Computed values

Q: What does r2SCAN give for the O<sub>i</sub> defect in Mg3 Si2 (space group P4/mbm)?
A: The partial atomic volume of a single added O atom is 1.8 Å³ and the change in total magnetic moment of the cell on adding one O atom is 0.00 μ_B.